Calculated properties

## Al3O3N (R-3m, #166)
r²SCAN (on a learned potential's structures, which DFT didn't relax again where its forces were small, with any size correction from that potential's own relaxations) results
O vacancy migration barrier along the lowest-energy path: 1.93 eV